{"compound": "NbNiRhCu", "space_group": "I4̄m2, no. 119", "method": "DFT-r2SCAN", "plasma frequency ω_p [eV]": 4.67, "root mean square (RMS) electron velocity on the Fermi surface [×10⁵ m/s]": 4.85, "ρλ [×10⁻¹⁶ Ω m²]": 11.2, "min. plasma freq. [eV]": 4.27, "maximum Drude plasma frequency [eV]": 5.38, "ρλ product along the best axis [×10⁻¹⁶ Ω m²]": 8.58}
{"compound": "Nb2VMo5", "space_group": "I4/mmm", "method": "DFT (LDA)", "remark": "doubtful: it includes the strain energy of another functional's geometry", "heat of formation [eV atom⁻¹]": -0.06}
{"compound": "La₂Au₃Zn₄Al", "space_group": "P4̄m2, no. 115", "method": "DFT-r2SCAN", "width of the energy range where the principal components of Re ε differ in sign [eV]": 0.00, "avg. Im ε_inter for λ from 800 to 2500 nm": 38}
{"compound": "Sr6ScAl(BO3)6", "space_group": "R-3", "system": "B vacancy", "method": "r2SCAN with HSE06 band edges", "number of unpaired electrons per defect of charge +2": 1, "number of unpaired electrons per defect of charge +1": 0.00, "number of unpaired electrons per defect of charge 0": 1, "number of unpaired electrons per defect of charge -1": 0.00, "number of unpaired electrons per defect of charge -2": 1, "number of unpaired electrons per defect of charge -3": 0.00}
{"compound": "Sc₂O₃ (100) [Ia3̄]/CaO₂ (001) [I4/mmm] heterojunction", "method": "r2SCAN+rVV10 with HSE06 band edges", "band offset VBM(Sc₂O₃) − VBM(CaO₂) [eV]": 0.08}
{"compound": "Y₈CoCu₂", "space_group": "C2/m, no. 12", "method": "DFT-r2SCAN", "on-site magnetic moment m_Co [μ_B]": 1.53}
{"compound": "LuMg (100) [Pm3̄m]/SrS (100) [Fm3̄m] interface", "method": "r2SCAN+rVV10", "remark": "this method failed a lab check: work of separation", "interface separation energy [J/m^2]": 0.89}
{"compound": "Ti₈Rh₃Pd", "space_group": "P4/mmm, no. 123", "method": "DFT-r2SCAN", "atomic volume [Å3/atom]": 15.4}
{"compound": "Y₂RuMg", "space_group": "P4/mmm, no. 123", "method": "revTPSS", "atomic volume [Å3/atom]": 23.7}
{"compound": "TiRh₂Al₃", "space_group": "P4/mmm, no. 123", "system": "biaxially strained by -0.75% in the (001) plane", "method": "HISS", "wavenumber of the lowest-lying optical phonon at the Brillouin zone centre (negative if imaginary) [1/cm]": 122.2}
{"compound": "Sr₂YAlTe₅", "space_group": "Cmc2₁, no. 36", "method": "r2SCAN and r2SCAN+rVV10", "wavenumber of the highest-lying longitudinal polar phonon [1/cm]": 363}
{"compound": "AcPtAl₄Si₂", "space_group": "P4/mmm, no. 123", "method": "DFT-r2SCAN", "interband part of Im ε(ω) at a photon energy of 3 eV": 20, "interband part of Im ε(ω) at a photon energy of 5 eV": 8.7}
{"compound": "P4/nmm LiOH(001) on P-4m2 InGaP2(001) [zincblende (100)]", "method": "r2SCAN+rVV10 with HSE06 band edges", "band offset VBM(LiOH) − VBM(InGaP₂) [eV]": -3.33, "band offset CBM(LiOH) − CBM(InGaP₂) [eV]": 1.08}
{"compound": "CaMgPt₂Al", "space_group": "I4̄m2, no. 119", "system": "(100) facet, d_slab = 10.2 Å", "method": "r2SCAN+D3(BJ)", "remark": "doubtful", "density of states within about 0.2 eV of the Fermi energy [states/eV per atom]": 0.383}
{"compound": "Ag₂ZnIn₂Se₄S", "space_group": "Cm, no. 8", "method": "PET-OMat-S (machine-learned potential)", "isotropic shear modulus μ (Hill approximation) [GPa]": 16.55, "Hill Young's modulus E_H [GPa]": 44.45, "Hill-averaged Poisson ratio": 0.343, "v_L (polycrystal) [km/s]": 3.622, "isotropic aggregate V_S [km/s]": 1.771, "Θ_D (elastic) [K]": 197.4}
{"compound": "α-quartz SiO₂", "system": "(Hf_Si–Liᵢ) defect complex", "method": "DFT-r2SCAN", "metastable (+/0) level relative to the valence band maximum [eV]": 5.55}
{"compound": "Ge4SiSe6", "space_group": "Cc", "method": "r2SCAN+rVV10", "nearest-neighbour bond length d(Si–Se) [Å]": 2.24, "nearest-neighbour bond length d(Ge–Se) [Å]": 2.47}
{"compound": "HgCdTe2", "space_group": "Pnma", "method": "HSE06+D3", "calculated E_gap [eV]": 1.22}
{"compound": "YRhB₄", "space_group": "I4/mmm, no. 139", "method": "DFT-r2SCAN", "maximum ρλ over the transport axes [×10⁻¹⁶ Ω m²]": 54.6}
{"compound": "HfZrC2", "space_group": "P4/mmm", "method": "DFT-r2SCAN", "Drude plasma frequency in the a direction [eV]": 3.3, "plasma energy along the c axis [eV]": 3.4}
{"compound": "CaTe₂O₅", "space_group": "P2₁/c, no. 14", "system": "Ni_Te center, Wyck. 4e, frac. coords [0.35, 0.14, 0.49]", "method": "r2SCAN with HSE06 band edges", "ZPL energy for hole capture by the -2 charge state [eV]": 2.37, "reorganisation energy λ for hole capture by a centre of charge -2 [eV]": 1.10, "mean phonon energy of the q → q + 1 hole-capture transition with q = -2 [meV]": 49, "HR factor S, lower limit (h⁺ capture, charge state -2)": 22.5, "classical energy barrier for hole capture by multiphonon emission at charge -2 [eV]": 0.37, "emission maximum assuming radiative hole capture by a center of charge -2 [eV]": 1.27}
{"compound": "Li₃CmBi₂", "space_group": "P3̄m1, no. 164", "method": "DFT-r2SCAN", "barycentre of the filled part of the Bi 6p band referenced to the Fermi energy [eV]": -2.50}
{"compound": "YScRuIn", "space_group": "P4mm, no. 99", "method": "DFT-r2SCAN", "11 component of the elastic stiffness tensor in Voigt notation [GPa]": 176, "12 component of the elastic stiffness tensor in Voigt notation [GPa]": 45.0, "13 component of the elastic stiffness tensor in Voigt notation [GPa]": 70.8, "33 component of the elastic stiffness tensor in Voigt notation [GPa]": 105, "44 component of the elastic stiffness tensor in Voigt notation [GPa]": 51.7, "66 component of the elastic stiffness tensor in Voigt notation [GPa]": 45.3}
{"compound": "TaVPt2", "space_group": "P4/mmm", "method": "DFT-r2SCAN", "calculated E_gap [eV]": 0.00}
{"compound": "TiCoAgAl", "space_group": "I4̄m2, no. 119", "method": "r2SCAN-L", "density of states within about 0.2 eV of the Fermi energy [states/eV per atom]": 0.938, "average Fermi velocity [10⁵ m/s]": 2.238}
{"compound": "solid hydrogen peroxide (HO)", "system": "pressurized to 6 GPa", "method": "vdW-DF-cx", "wavenumber of the lowest-lying optical phonon at the Brillouin zone centre (negative if imaginary) [1/cm]": 135.7}
{"compound": "AgTeO₄", "space_group": "P2₁/c, no. 14", "system": "300 K", "method": "DFT-r2SCAN", "median v_g of heat-carrying phonons along the κ_max direction [km/s]": 2.4, "median τ_ph (heat carriers, highest-κ direction) [ps]": 19}
{"compound": "Y₆Co₂Te", "space_group": "Immm, no. 71", "method": "DFT-r2SCAN", "net spin magnetic moment including spin–orbit interaction [μB per formula unit]": 0.11}
{"compound": "Sn₃B₃O₇F", "space_group": "Pna2₁, no. 33", "method": "DFT-r2SCAN", "effective mass of electrons [m₀]": 2.10}
{"compound": "Hf₃O₃N₂", "space_group": "Cmcm, no. 63", "method": "DFT-r2SCAN", "static dielectric constant ε_0": 16.8}
{"compound": "SrBiUO₂", "space_group": "I4mm, no. 107", "method": "DFT-r2SCAN", "net magnetization [μB per atom]": 0.37}
{"compound": "Ti₂ZnN MAX phase", "method": "DFT-r2SCAN", "compression modulus [GPa]": 153}